cubic Tl3SO4F (P-43m, cubic) by SevenNet-l3i5 (machine-learned potential) -> bulk modulus B 28 GPa
tetragonal SnRhMnO6 (P42nm, tetragonal) by r²SCAN -> Curie–Weiss θ -132 K
rhombohedral Cd4NaP3 (R-3m, rhombohedral) by r²SCAN -> atomic volume 22.8 Å³ per atom
orthorhombic PtYbO3 (Cmcm, orthorhombic) by r²SCAN -> Drude plasma frequency 0.81 eV, r.m.s. Fermi speed 0.42 ×10⁵ m/s, ρ0 × λ 52.5 ×10⁻¹⁶ Ω m², minimum plasma energy ħω_p 0.20 eV, ωp,max 1.31 eV, best-axis ρλ 26.5 ×10⁻¹⁶ Ω m²
monoclinic Ag2CeCs2Se4 (C2/m, monoclinic) by r²SCAN+rVV10 -> EFG tensor eigenvalue Vzz for Cs -6.57 ×10²¹ V/m², cesium electric field gradient (EFG) asymmetry parameter 0.13, Cs quadrupolar coupling constant CQ (absolute value) 0.545 MHz, highest NQR transition frequency for Cs 0.117 MHz, EFG tensor eigenvalue Vzz for Ag -1.39 ×10²¹ V/m², silver electric field gradient (EFG) asymmetry parameter 0.44
orthorhombic Sn8Co2Sr (Cccm, orthorhombic), (001) slab, outermost layer a half-occupied layer of Sr2Sn2, subsurface Sn by r²SCAN -> out-of-plane displacement of outer strontium atoms (positive away from the slab centre) -0.51 Å, out-of-plane displacement of outer tin atoms (positive away from the slab centre) -0.57 Å
tetragonal Zn2Ru2CaC (P4/mmm, tetragonal) by r²SCAN -> electronic DOS at the Fermi energy 0.46 per eV per atom
tetragonal Zn2CdMgS4 (I-42m, tetragonal) by PBEsol -> εs 8.6
C10H22Cl4Cu2N2 (P21/c) by r²SCAN+rVV10 -> minimum N–H interatomic distance 1.03 Å, minimum H–C interatomic distance 1.09 Å, minimum H–Cl interatomic distance 2.12 Å, minimum Cu–Cl interatomic distance 2.20 Å
tetragonal CdAg2O4 (I41/a, tetragonal), at 600 K by r²SCAN -> phononic part of the thermal conductivity for heat flow along the crystallographic a axis 3.2 W/mK, κL,b 3.2 W/mK, lattice thermal conductivity along [001] 3.3 W/mK
orthorhombic Ga8Ir3Ho3 (Immm, orthorhombic) by r²SCAN -> real part of the relative permittivity at 633 nm 6.7, ε″(633 nm) 20
BaNiP (Cmce) by r²SCAN -> Bader partial charge averaged over Ba sites 1.25 e, Bader partial charge averaged over Ni sites -0.16 e, Bader partial charge averaged over P sites -1.09 e
L21 TiCo2Si by r²SCAN (remark: without LO-TO splitting) -> maximum zone-center phonon frequency (no LO-TO splitting) 328 cm-1
orthorhombic Zr5C4O (Immm, orthorhombic) by r²SCAN -> formation enthalpy -1.43 eV per atom
monoclinic TiInRb2Cl6 (P21/c, monoclinic) by r²SCAN+U+rVV10 -> DOS-weighted average of E − E_VBM over occupied Ti 3d states -2.44 eV, Cl 3p orbital occupancy per atom 5.6, DOS-weighted average of E − E_VBM over occupied Cl 3p states -2.99 eV
TlCuPuS3 (Cmcm) by r²SCAN -> average QTAIM atomic volume of Tl 30.0 Å3, average QTAIM atomic volume of Cu 13.0 Å3, average QTAIM atomic volume of Pu 18.6 Å3, average QTAIM atomic volume of S 27.2 Å3
VCoB3 (Cmcm), neutral B vacancy, site 4c at 0 0.47 0.25, B-rich by r²SCAN -> unrelaxed E_form 1.45 eV, change in net magnetic moment 0.0 Bohr magnetons
monoclinic FeTlNa2O4 (P2/m, monoclinic) by r²SCAN+U -> me* (4° from [100]) 0.29 m0, b-axis electron effective mass 0.37 m0, electron effective mass at 4° from the normal to the ab plane 0.57 m0
trigonal IrNiTlCl6 (P312, trigonal) by r²SCAN+U+rVV10 -> effective hole mass parallel to the ab plane 4.2 m0, m*h,∥c 2.8 m0
amorphous Hf55Ba39La6 oxide by r²SCAN+rVV10 (remark: a learned potential made the glass) -> harmonic phonon specific heat at 500 K 0.319 J/g·K, harmonic phonon specific heat at 600 K 0.327 J/g·K
orthorhombic Mo2SSe3 (Pmm2, orthorhombic), iron replacing molybdenum (site 3 of 4), 1 in 8 by RS-DDH -> total magnetic moment per cell 2 Bohr magnetons, largest local magnetic moment (spin contribution) 2.889 Bohr magnetons
orthorhombic NiCo2Ti6 (Fmmm, orthorhombic) by r²SCAN -> average QTAIM atomic volume of Co 17.9 Å3, average QTAIM atomic volume of Ni 17.9 Å3
CaTi2O4-type Al2MgO4, lithium replacing magnesium by DD-RSH-CAM (remark: further charges may be stable) -> (0/1−) thermodynamic transition level above the valence band edge 2.17 eV, (0/1−) thermodynamic transition level below the conduction band edge 6.93 eV
triclinic C5H14Cl2N2O3Pt (P-1, triclinic) by HSE06 -> theoretical band gap 4.03 eV